DFT results

| Compound | Symmetry | Theory | Result |
|---|---|---|---|
| Y5Mn4Rh11B4 | P4/mmm | DFT-PBE | unit cell volume (24 atoms) 361.0 Å³ |
| AlSeH | P1 | r2SCAN+D3(BJ) | volume of the unit cell 128.4 Å³; number of atoms in the cell 6 |
| Sr2SnO4 (strontium orthostannate) | Pbam | HISS | cell volume (Z = 2) 203.3 Å³; volume per atom 14.52 Å³ |
| ZrCoAs | P4/nmm | DFT-PBEsol | unit cell volume 103.7 Å³; number of atoms in the cell 6 |
| Nb3TaRu4 | P4/mmm | DFT-PBEsol | conventional cell volume 124.4 Å³; number of formula units Z 1; volume per atom 15.55 Å³ |
| KAcPb2Se4 | I4/mmm | DFT (r2SCAN) | conventional cell volume (Z = 2) 499.6 Å³ |
| Sb3GaS4Te2 | Cm | rev-vdW-DF2 | unit cell volume (20 atoms) 519.5 Å³; volume per atom 25.98 Å³ |
| TiZnGa2 | C2/m | DFT (r2SCAN) | unit cell volume 118.7 Å³; number of formula units Z 2; volume per atom 14.84 Å³ |